At the HSE06, on the structure from r2SCAN, of the electrons alone, at long wavelengths level, ordered Na0.4Li0.6N3 in No. 12 shows a refractive index in HSE06 of 1.601 and a birefringence in HSE06 of 0.484.

According to HSE06, on the structure from r2SCAN+rVV10, of the electrons alone, at long wavelengths, BeF2 in No. 186 has a refractive index in HSE06 of 1.240 and a birefringence in HSE06 of 0.008. In experiments on BeF2 (phase not stated), the refractive index is 1.328 (at 589 nm).